We ran r2SCAN+D3 on matlockite-type BiOI and found that its magnetic moment is 0.00 μB per atom.

When B₂PN [I4̄2d] is calculated with r2SCANh, the theoretical band gap is 3.31 eV.

As measured, LiF (Fm-3m) has a bulk modulus of 67.1 GPa (NaCl structure, 298 K, adiabatic). We ran DFT (LDA) on LiF [Fm3̄m] and found that its bulk modulus is 87 GPa.

When Na₂BaMg(CO₃)₂F₂ [P3̄m1] is calculated with DFT-HSE06 (remark: without LO-TO splitting), the highest zone-center phonon is 1520 cm⁻¹.